ZrHfGe2S8 [Immm]
functional: PBE
unit-cell volume: 518.1 Å³
number of formula units Z: 2
volume per atom: 21.59 Å³

BeS$_2$Zn [P3m1]
functional: PBE
unit-cell volume (Z = 1): 69.26 Å³

SiTaTi [P$\bar{6}$2m]
functional: PBEsol
unit-cell volume (Z = 3): 138.6 Å³

Cd$_2$LuO$_6$Ta [R3]
functional: r²SCANh
unit-cell volume (hexagonal axes, Z = 3): 391.8 Å³

Bi$_2$PSc$_3$ [P$\bar{3}$m1]
functional: r2SCAN
unit-cell volume: 144.4 Å³
number of formula units Z: 1

Y2In3N5 [Immm]
functional: PET-MAD-S 1.6 (machine-learned potential)
unit-cell volume: 268.9 Å³
number of atoms in the cell: 20

In2Ga2P3Sb [Cmm2]
functional: PET-OMAD-S (machine-learned potential)
unit-cell volume: 394.7 Å³
number of formula units Z: 2
volume per atom: 24.67 Å³

TeTl [P$\bar{6}$2m]
functional: r²SCAN+rVV10
unit-cell volume: 466.2 Å³
number of atoms in the cell: 12
volume per atom: 38.85 Å³

B20 NiSi [P213]
functional: BLYP
unit-cell volume: 97.41 Å³
number of formula units Z: 4

Cu$_2$GeS$_2$Te [Imm2]
functional: WC
unit-cell volume (Z = 2): 250.6 Å³
volume per atom: 20.88 Å³

AlGaNb$_2$Sb$_2$ [P$\bar{4}$m2]
functional: LDA
unit-cell volume: 111.8 Å³
number of formula units Z: 1

In$_3$Mg [Pm$\bar{3}$m]
functional: LDA
unit-cell volume (4 atoms): 91.10 Å³

CoNi3 [P-6m2]
functional: LDA
unit-cell volume (Z = 1): 40.19 Å³

Co$_2$GeNi [P4/mmm]
functional: HSE06
remark: doubtful
unit-cell volume: 48.89 Å³
number of formula units Z: 1

CuNi$_7$ [Fm$\bar{3}$m]
functional: LDA
unit-cell volume: 324.7 Å³
number of atoms in the cell: 32

AsAuSe [Pnma]
functional: r²SCAN+rVV10
unit-cell volume (12 atoms): 294.2 Å³
volume per atom: 24.52 Å³